Computed values

Formula & Space group & System & Functional & ΔH$_f$ (E$_F$ = E$_{VBM}$ + E$_g$/2) [eV] \\
\hline
O$_8$P$_2$SnSr & C2/c & N$_{\mathrm{O}}$ center, 8f site at (0.16, 0.46, 0.4), most favorable growth conditions for the defect & r²SCAN with HSE06 band edges & 2.62 \\